Calculated properties

- antimony pentoxide in P21/c: PET-OMAD-S (machine-learned potential) unit cell volume (14 atoms) 162.5 Å³